First-principles data

r²SCAN run on CaNb2O6 (Pmc21) finished: computed smallest valence-to-conduction band separation at the same k-point = 3.27 eV
r2SCAN+U fit to orders, mean field run on orthorhombic TlSr2MnO5 (Ima2, #46), transition: Néel finished: mean-field T_N from exchange constants fitted to magnetic orderings = 300 K